[DFT (r2SCAN)] Cu3Mg2Sc2Zn (space group P-4m2, No. 115): unit-cell volume (Z = 1) = 130.7 Å³
[r2SCAN+U] MnO6SrTe (space group P312, No. 149): unit cell volume (Z = 1) = 121.4 Å³
[DFT (r2SCAN)] CRu2SnTh2 (space group Immm, No. 71): unit cell volume = 254.3 Å³, number of atoms in the cell = 12
[DFT (r2SCAN)] Al7InP3As2Sb3 (space group Pm): cell volume (16 atoms) = 397.7 Å³
[r2SCAN+rVV10] stannite Cu2ZnSiTe4 (space group I-42m): cell volume (16 atoms) = 418.9 Å³
[DFT (r2SCAN)] ReW3Zr2 (space group R-3m, No. 166): unit cell volume (hexagonal axes) = 327.8 Å³, number of atoms in the cell = 18, volume per atom = 18.21 Å³
[DFT (r2SCAN)] La2Pd4ZnSn3 (space group P-4m2): cell volume V = 220.3 Å³, number of atoms in the cell = 10
[MACE-MPA-0 (machine-learned potential)] CCoN2 (space group P6_3/mmc, No. 194): cell volume V = 73.72 Å³, number of formula units Z = 2
[DFT (PBE)] Mg2AgZn (space group Fm-3m): unit-cell volume = 292.6 Å³, number of formula units Z = 4
[BLYP] SrLa2InN (space group P4/mmm): conventional cell volume (5 atoms) = 146.9 Å³
[DFT (r2SCAN)] CoMoOs2 (space group Cmcm, No. 63): conventional cell volume (Z = 4) = 213.9 Å³
[hybrid DFT (HSE06)] scheelite-type CaMoO4 (space group I4_1/a, No. 88): cell volume (24 atoms) = 315.6 Å³
[r2SCAN+rVV10] AuIn3La3Pt2 (space group P-62m, No. 189): cell volume V (9 atoms) = 216.3 Å³
[hybrid DFT (HSE06)] NaW2O6 (space group P4/mmm): volume of the conventional unit cell (9 atoms) = 111.6 Å³, volume per atom = 12.40 Å³
[hybrid DFT (HSE06)] AlMoNi (space group P-6m2, No. 187) (remark: doubtful): cell volume V (Z = 1) = 40.78 Å³, volume per atom = 13.59 Å³
[hybrid DFT (HSE06)] AsTe2Y3 (space group P-3m1, No. 164): unit cell volume = 164.5 Å³, number of formula units Z = 1
[DFT (r2SCAN)] AlGa3S4Te2 (space group Cm): unit cell volume = 519.7 Å³, number of formula units Z = 2
[DFT (r2SCAN)] As2MnO2Sr2Zn2 (space group I4/mmm, No. 139): volume of the unit cell (18 atoms) = 318.2 Å³
[PBEsol+U] LuOSn (space group P4/nmm, No. 129): conventional cell volume (6 atoms) = 112.9 Å³
[rVV10] CaAgSeCl (space group R-3m): conventional cell volume (hexagonal axes) = 594.9 Å³, number of formula units Z = 6
[SevenNet-l3i5 (machine-learned potential)] AsNiY (space group Cmcm, No. 63): volume of the conventional unit cell (12 atoms) = 222.6 Å³
[DFT (PBE)] ClH2Li2Sb (space group Pm, No. 6): cell volume V (6 atoms) = 114.3 Å³
[DFT (r2SCAN)] HgSe4SnTl2 (space group I-42m, No. 121): unit cell volume = 463.7 Å³, number of formula units Z = 2
[WC] O5SSn (space group C2/c, No. 15): conventional cell volume (Z = 4) = 372.2 Å³, volume per atom = 13.29 Å³
[DFT (PBEsol)] CGe3 (space group P-6m2, No. 187): unit cell volume = 139.0 Å³, number of formula units Z = 2, volume per atom = 17.37 Å³
[PBE+U] EuMn6Sn6 (space group P6/mmm, No. 191): unit-cell volume (Z = 1) = 237.2 Å³, volume per atom = 18.25 Å³
[DFT (r2SCAN)] CaMg3Te4 (space group Pm-3m, No. 221): conventional cell volume (Z = 1) = 224.4 Å³, volume per atom = 28.05 Å³
[DFT (r2SCAN)] Y2MnFeO6 (space group P21/c): cell volume (20 atoms) = 224.6 Å³
[DFT-LDA] rock-salt ZrC (space group Fm-3m): conventional cell volume = 100.4 Å³, number of atoms in the cell = 8
[r2SCAN+rVV10] Be2Ti (space group P6/mmm, No. 191): unit-cell volume (Z = 1) = 33.96 Å³
[DFT (r2SCAN)] EuINiO6 (space group P312, No. 149): volume of the unit cell (9 atoms) = 115.1 Å³
[DFT (r2SCAN)] SrMg2Pb (space group P4/mmm): unit cell volume (4 atoms) = 121.5 Å³, volume per atom = 30.38 Å³